First-principles data

According to DFT-HSE06, a lithium-for-cadmium substitution in stannite Cu2CdSnS4 [#121] has a transition level above valence band (0/-1) of 0.06 eV and a transition level below conduction band (0/-1) of 1.12 eV.
At the TASK level, a tellurium-for-antimony substitution in CsSnSb [#186] (substitution level 1/8) (remark: doubtful: the moment doesn't fit the electron count, so bands are partly filled on this k-mesh) shows a net spin moment of the cell of 0.692 μB and a largest spin moment on one atom of 0.078 μB.
At the r²SCAN+rVV10 shifted to the HSE06 gap level, PdC10N2H10I2 [#12] shows a refractive index at 589 nm (at 37° from a) of 1.93, a refractive index at 589 nm (along b) of 2.05 and a refractive index at 589 nm (at 41° from c) of 2.24.
According to DFT-r2SCAN, Er2Au5F21 [P-1] has an electrons per atom (filled shells, Er 5d) of 0.9, a band centre from the valence band top (filled shells, Er 5d) of -3.89 eV, an electrons per atom (filled shells, Au 5d) of 8.6, a band centre from the valence band top (filled shells, Au 5d) of -2.74 eV, an electrons per atom (filled shells, F 2p) of 5.5 and a band centre from the valence band top (filled shells, F 2p) of -2.88 eV.
At the r²SCAN+U level, LuCu3In2O6 [#12] shows a net moment of 0.0 μB per atom.
According to DFT-r2SCAN, TiTaPd [#129] has a unscreened plasma energy of free electrons of 4.32 eV, a least unscreened plasma energy over polarisations of 3.82 eV, a lowest plasmon of 14.89 eV, a sunlight absorbed by an opaque piece of 40 %, a daylight through a 10 nm film of 14 % and a width of hyperbolic range of 0.00 eV.
According to DFT-HSE06, Ba2MgNbO6 [Fm-3m] has a calculated band gap of 0.0 eV.
At the HSE06+D3 level, Sn9W4Se4S19 [P3] shows an energy of formation of -0.6 eV per atom.
At the DFT-r2SCAN level, GaVO4 [#63] shows a static permittivity of 10.
According to r²SCAN+U, Cu3O2(BO3) [#14] (remark: without scattering by spins) has a lattice thermal conductivity along a at 300 K by the Boltzmann equation in r2SCAN+U of 4.15 W/(m K), a lattice thermal conductivity along b at 300 K by the Boltzmann equation in r2SCAN+U of 5.05 W/(m K), a lattice thermal conductivity along c at 300 K by the Boltzmann equation in r2SCAN+U of 5.40 W/(m K), a lattice thermal conductivity in its best direction at 300 K by the Boltzmann equation in r2SCAN+U of 5.95 W/(m K) and a mean lattice thermal conductivity with one isotope of each element at 300 K by the Boltzmann equation in r2SCAN+U of 4.94 W/(m K).
At the r²SCAN+U level, Mg3CoO4 [#65] (at 600 kelvin) shows a lattice thermal conductivity (a) of 13 W/(m K), a lattice thermal conductivity (b) of 12 W/(m K) and a lattice thermal conductivity (c) of 14 W/(m K).
According to r²SCAN+U, Fe2F5·2H2O [#15] has an elastic constant (C44) of 27.4 GPa, an elastic constant (C55) of 32.1 GPa, an elastic constant (C66) of 30.8 GPa, an elastic constant (C15) of -12.1 GPa, an elastic constant (C25) of 0.3 GPa and an elastic constant (C35) of -10.6 GPa.